First-principles data

- lead iridium oxide (Pb₂Ir₂O₇) (Fd3̄m): r2SCAN conventional cell volume 1084 Å³, number of atoms in the cell 88, volume per atom 12.32 Å³
- Cs-Rb-Hg-Bi compound CsRbHg₂Bi₂ (P4mm): r²SCAN+SOC conventional cell volume 238.7 Å³, number of formula units Z 1
- Cs₂AcLaTeS₃ (Pm): PBEsol unit cell volume 281.4 Å³, number of atoms in the cell 8
- calcium peroxide (Pna2₁): OFR2 unit cell volume 147.2 Å³, number of atoms in the cell 12, volume per atom 12.27 Å³
- magnesium cadmium mercury telluride (MgCd₂HgTe₄) (P3m1): LDA unit cell volume 261.4 Å³, number of atoms in the cell 8, volume per atom 32.68 Å³
- Ag-In-Sn compound AgInSn (P6₃mc): PBEsol cell volume V (6 atoms) 142.4 Å³
- cadmium manganese telluride (CdMn₃Te₄) (P3̄m1): SevenNet-0 (machine-learned potential) (remark: not the ground state) cell volume V 198.1 Å³, number of formula units Z 1
- vanadium tantalum germanide (VTaGe₄) (Pmc2₁): PET-OMat-S (machine-learned potential) unit cell volume 196.9 Å³, number of formula units Z 2, volume per atom 16.41 Å³
- In₂Ge₂Ga₂TeSe₅ (Amm2): r2SCAN volume of the conventional unit cell (24 atoms) 575.7 Å³, volume per atom 23.99 Å³
- rhombohedral perovskite potassium niobate: HSE06 conventional cell volume (hexagonal axes) 194.6 Å³, number of formula units Z 3, volume per atom 12.97 Å³
- ceria (CeO2) (Fm-3m): HSE06 volume of the conventional unit cell (Z = 4) 157.0 Å³
- Hf-Cu-Al compound HfCuAl (P6̄m2): HSE06 unit cell volume 49.68 Å³, number of atoms in the cell 3, volume per atom 16.56 Å³
- HfSn(BO₃)₂ (P1̄): r2SCAN cell volume (Z = 2) 246.0 Å³, volume per atom 12.30 Å³
- hafnium zirconium nitride (HfZrN₂) (Pmmn): PBE volume of the unit cell 96.11 Å³, number of formula units Z 2, volume per atom 12.01 Å³
- C13H14BrNO2S2 (P-1): r²SCAN+rVV10 unit cell volume 700.3 Å³, number of formula units Z 2
- ε-FeSi-type nickel monosilicide: AM05 unit cell volume (Z = 4) 88.90 Å³